[PBEsol+DMFT] ZrTiZnGa (space group I-4m2), -1.2% biaxial strain in the (001) plane: electronic heat capacity coefficient γ = 9.036 mJ/(mol K²)
[PBEsol+DMFT] NbNi₈ (space group I4/mmm): electronic heat capacity coefficient γ = 45.522 mJ/(mol K²)